{"formula": "PbGeTe2", "sg": "R3m, rhombohedral", "xc": "r²SCAN", "unit cell volume (hexagonal axes) [Å³]": 375.6, "number of atoms in the cell": 12}
{"formula": "Y2Zr5O12S", "sg": "P21/m, monoclinic", "xc": "r2SCAN+rVV10", "unit cell volume [Å³]": 496.4, "number of atoms in the cell": 40}
{"formula": "Sr2SbI", "sg": "R-3m, rhombohedral", "xc": "revTPSS", "unit cell volume (hexagonal axes, Z = 3) [Å³]": 480.4}
{"formula": "ZrNiSi2", "sg": "Pmn21, orthorhombic", "xc": "PET-OMat-S (machine-learned potential)", "unit cell volume (8 atoms) [Å³]": 115.8, "volume per atom [Å³]": 14.48}
{"formula": "beta-InSe", "sg": "P63/mmc", "xc": "PBE+D3(BJ)", "unit cell volume (Z = 4) [Å³]": 233.9}
{"formula": "CoCuPt2NiAl5", "sg": "Amm2", "xc": "r²SCAN", "unit cell volume [Å³]": 262.0, "number of atoms in the cell": 20}
{"formula": "IrMn7", "sg": "Fm-3m, cubic", "xc": "optB88-vdW", "unit cell volume [Å³]": 360.7, "number of formula units Z": 4, "volume per atom [Å³]": 11.27}
{"formula": "Na3B2Ta2NbO12", "sg": "Amm2, orthorhombic", "xc": "PBEsol", "unit cell volume (Z = 2) [Å³]": 508.2}
{"formula": "Ca2NiRh4B4", "sg": "Fmmm, orthorhombic", "xc": "r²SCAN", "unit cell volume (44 atoms) [Å³]": 573.3, "volume per atom [Å³]": 13.03}
{"formula": "CuSn3", "sg": "P4/mmm", "xc": "r²SCAN", "unit cell volume [Å³]": 91.39, "number of atoms in the cell": 4, "volume per atom [Å³]": 22.85}
{"formula": "Pd4Se", "sg": "P-421c", "xc": "PET-OMat-S (machine-learned potential)", "unit cell volume (10 atoms) [Å³]": 161.6, "volume per atom [Å³]": 16.16}
{"formula": "Li2AlBSe4", "sg": "C2", "xc": "r²SCAN", "unit cell volume (16 atoms) [Å³]": 328.3}
{"formula": "AlB3N4", "sg": "Imm2", "xc": "GFN1-xTB (tight binding)", "remark": "doubtful: it relaxed to a cell whose proportions differ from the given one's by over 8%", "unit cell volume [Å³]": 184.8, "number of formula units Z": 2}
{"formula": "YRh2P2", "sg": "P4/nmm, tetragonal", "xc": "PBEsol", "unit cell volume [Å³]": 155.6, "number of formula units Z": 2}
{"formula": "HfTa3Nb4", "sg": "P4/mmm, tetragonal", "xc": "r²SCAN", "unit cell volume [Å³]": 147.8, "number of formula units Z": 1, "volume per atom [Å³]": 18.48}
{"formula": "Zn2Ga3N4", "sg": "Amm2, orthorhombic", "xc": "r²SCAN", "unit cell volume (36 atoms) [Å³]": 514.8}
{"formula": "HfPbO4", "sg": "P-421m", "xc": "PBEsol", "unit cell volume (12 atoms) [Å³]": 159.7}
{"formula": "TaNbGe", "sg": "I4mm", "xc": "PET-OMat-S (machine-learned potential)", "unit cell volume (Z = 2) [Å³]": 104.1, "volume per atom [Å³]": 17.35}
{"formula": "Li2CoSn", "sg": "F-43m, cubic", "xc": "PBE", "unit cell volume [Å³]": 233.8, "number of formula units Z": 4}
{"formula": "Cr2AsO6", "sg": "P42/mnm, tetragonal", "xc": "r2SCAN+U", "unit cell volume (Z = 2) [Å³]": 170.5}
{"formula": "CuGeSb2Te5", "sg": "P3m1, trigonal", "xc": "rev-vdW-DF2", "unit cell volume [Å³]": 253.4, "number of atoms in the cell": 9}
{"formula": "SrCaTi2N4", "sg": "P4mm, tetragonal", "xc": "SevenNet-l3i5 (machine-learned potential)", "unit cell volume (8 atoms) [Å³]": 113.5}
{"formula": "La10Ag8LiZn", "sg": "I4/mmm, tetragonal", "xc": "PBEsol", "unit cell volume (40 atoms) [Å³]": 1055}
{"formula": "GeSi2O6", "sg": "C2", "xc": "PBE", "unit cell volume (18 atoms) [Å³]": 246.8}
{"formula": "Mn3HgS3Se", "sg": "Pm, monoclinic", "xc": "PBE", "unit cell volume (Z = 1) [Å³]": 190.8}
{"formula": "VMo2C2", "sg": "R-3m, rhombohedral", "xc": "HSE06", "unit cell volume (hexagonal axes, Z = 3) [Å³]": 161.7}
{"formula": "SrPdSn2", "sg": "Cmcm, orthorhombic", "xc": "HSEsol", "unit cell volume [Å³]": 404.7, "number of atoms in the cell": 16}
{"formula": "Cu2GeSe2S", "sg": "Imm2, orthorhombic", "xc": "r²SCAN", "unit cell volume [Å³]": 246.2, "number of atoms in the cell": 12}
{"formula": "Ca7ZrTi8N16", "sg": "P4mm, tetragonal", "xc": "r²SCAN", "unit cell volume [Å³]": 423.7, "number of atoms in the cell": 32}
{"formula": "La2FeScO6", "sg": "P4/mmm, tetragonal", "xc": "PBE", "unit cell volume (Z = 1) [Å³]": 124.6}
{"formula": "FeRhPd2", "sg": "P4/mmm", "xc": "PET-OMat-S (machine-learned potential)", "unit cell volume (Z = 1) [Å³]": 57.32, "volume per atom [Å³]": 14.33}
{"formula": "BaSrPt2As2", "sg": "P-3m1, trigonal", "xc": "PBEsol", "unit cell volume (6 atoms) [Å³]": 146.0}